Calculated properties

r2SCANh run on SmPO₄ (P2₁/c, No. 14) (remark: of the electrons alone, at long wavelengths) finished: refractive index = 1.79, birefringence = 0.0643
r2SCAN, of the electrons alone, at long wavelengths run on Mg₂CdO₃ (P3̄m1, No. 164) finished: refractive index = 1.943, birefringence = 0.017